## Rb2ZrCl8 (#12)
r2SCAN+rVV10 results
electric field gradient Vzz at Rb: -3.82 ×10²¹ V/m²
asymmetry parameter η of the Rb EFG tensor: 0.57
Rb quadrupolar coupling magnitude: 12.3 MHz
highest zero-field quadrupole resonance frequency of the Rb nuclei: 6.49 MHz
electric field gradient Vzz at Zr: 2.00 ×10²¹ V/m²
asymmetry parameter η of the Zr EFG tensor: 0.34

## dysprosium sesquioxide (#167)
r2SCAN meta-GGA results
electric field gradient Vzz at O: -0.80 ×10²¹ V/m²
asymmetry parameter η of the O EFG tensor: 0.28
O quadrupolar coupling magnitude: 0.494 MHz
highest zero-field quadrupole resonance frequency of the O nuclei: 0.146 MHz

## C24H23BrO3 (P1)
r2SCAN+rVV10 results
electric field gradient Vzz at Br: 77.3 ×10²¹ V/m²
asymmetry parameter η of the Br EFG tensor: 0.04
Br quadrupolar coupling magnitude: 577 MHz
highest zero-field quadrupole resonance frequency of the Br nuclei: 289 MHz

## Ni2Pt3Zn (#123)
r2SCAN meta-GGA results
electric field gradient Vzz at Ni: 4.64 ×10²¹ V/m²
asymmetry parameter η of the Ni EFG tensor: 0.00
Ni quadrupolar coupling magnitude: 18.2 MHz
highest zero-field quadrupole resonance frequency of the Ni nuclei: 9.08 MHz
electric field gradient Vzz at Zn: -3.00 ×10²¹ V/m²
asymmetry parameter η of the Zn EFG tensor: 0.00

## LiAl2(OH)6Br (#193)
r2SCAN+rVV10 results
electric field gradient Vzz at Li: 0.056 ×10²¹ V/m²
asymmetry parameter η of the Li EFG tensor: 0.00
Li quadrupolar coupling magnitude: 0.054 MHz
highest zero-field quadrupole resonance frequency of the Li nuclei: 0.027 MHz
electric field gradient Vzz at Al: 0.144 ×10²¹ V/m²
asymmetry parameter η of the Al EFG tensor: 0.00

## Ti4Ni3 (#148)
r2SCAN meta-GGA results
electric field gradient Vzz at Ni: -1.91 ×10²¹ V/m²
asymmetry parameter η of the Ni EFG tensor: 0.93
Ni quadrupolar coupling magnitude: 7.49 MHz
highest zero-field quadrupole resonance frequency of the Ni nuclei: 4.25 MHz

## MnTiO4 (P2/c)
r2SCAN+U results
electric field gradient Vzz at Mn: 0.66 ×10²¹ V/m²
asymmetry parameter η of the Mn EFG tensor: 0.91
Mn quadrupolar coupling magnitude: 5.26 MHz
highest zero-field quadrupole resonance frequency of the Mn nuclei: 1.41 MHz
electric field gradient Vzz at Ti: -3.08 ×10²¹ V/m²
asymmetry parameter η of the Ti EFG tensor: 0.95

## CsRbMgI4 (#11)
r2SCAN+rVV10 results
electric field gradient Vzz at Cs: -2.44 ×10²¹ V/m²
asymmetry parameter η of the Cs EFG tensor: 0.72
Cs quadrupolar coupling magnitude: 0.203 MHz
highest zero-field quadrupole resonance frequency of the Cs nuclei: 0.041 MHz
electric field gradient Vzz at Rb: -2.26 ×10²¹ V/m²
asymmetry parameter η of the Rb EFG tensor: 0.46

## Ba2Pt3CuZn4 (P-4m2)
r2SCAN meta-GGA results
electric field gradient Vzz at Ba: 2.70 ×10²¹ V/m²
asymmetry parameter η of the Ba EFG tensor: 0.47
Ba quadrupolar coupling magnitude: 15.4 MHz
highest zero-field quadrupole resonance frequency of the Ba nuclei: 7.98 MHz
electric field gradient Vzz at Cu: 5.54 ×10²¹ V/m²
asymmetry parameter η of the Cu EFG tensor: 0.00

## Mg3Zn9Ga2 (Immm)
r2SCAN meta-GGA results
electric field gradient Vzz at Ga: 0.84 ×10²¹ V/m²
asymmetry parameter η of the Ga EFG tensor: 0.70
Ga quadrupolar coupling magnitude: 3.46 MHz
highest zero-field quadrupole resonance frequency of the Ga nuclei: 1.87 MHz

## CaHfNi2 (#123)
r2SCAN meta-GGA results
electric field gradient Vzz at Ca: -3.52 ×10²¹ V/m²
asymmetry parameter η of the Ca EFG tensor: 0.00
Ca quadrupolar coupling magnitude: 3.48 MHz
highest zero-field quadrupole resonance frequency of the Ca nuclei: 0.745 MHz
electric field gradient Vzz at Hf: 18.2 ×10²¹ V/m²
asymmetry parameter η of the Hf EFG tensor: 0.00

## tavorite LiFe(SO4)F (P-1)
r2SCAN+U results
electric field gradient Vzz at Li: -0.133 ×10²¹ V/m²
asymmetry parameter η of the Li EFG tensor: 0.49
Li quadrupolar coupling magnitude: 0.128 MHz
highest zero-field quadrupole resonance frequency of the Li nuclei: 0.067 MHz
electric field gradient Vzz at S: -1.18 ×10²¹ V/m²
asymmetry parameter η of the S EFG tensor: 0.16

## Nd2BC (#12)
r2SCAN+rVV10 results
electric field gradient Vzz at B: -2.02 ×10²¹ V/m²
asymmetry parameter η of the B EFG tensor: 0.09
B quadrupolar coupling magnitude: 1.99 MHz
highest zero-field quadrupole resonance frequency of the B nuclei: 0.995 MHz
electric field gradient Vzz at C: -2.28 ×10²¹ V/m²
asymmetry parameter η of the C EFG tensor: 0.03

## C18H28Cl4N4O10S2Zn (#2)
r2SCAN+rVV10 results
electric field gradient Vzz at Zn: 3.11 ×10²¹ V/m²
asymmetry parameter η of the Zn EFG tensor: 0.88
Zn quadrupolar coupling magnitude: 9.16 MHz
highest zero-field quadrupole resonance frequency of the Zn nuclei: 2.47 MHz
electric field gradient Vzz at S: 2.90 ×10²¹ V/m²
asymmetry parameter η of the S EFG tensor: 0.87

## La6RuPt2 (P21/c)
r2SCAN meta-GGA results
electric field gradient Vzz at Ru: 2.44 ×10²¹ V/m²
asymmetry parameter η of the Ru EFG tensor: 0.78
Ru quadrupolar coupling magnitude: 27.2 MHz
highest zero-field quadrupole resonance frequency of the Ru nuclei: 7.45 MHz

## Mg2Al3TiS8 (#166)
r2SCAN meta-GGA results
electric field gradient Vzz at Mg: 0.189 ×10²¹ V/m²
asymmetry parameter η of the Mg EFG tensor: 0.20
Mg quadrupolar coupling magnitude: 0.908 MHz
highest zero-field quadrupole resonance frequency of the Mg nuclei: 0.270 MHz
electric field gradient Vzz at Al: -0.44 ×10²¹ V/m²
asymmetry parameter η of the Al EFG tensor: 0.84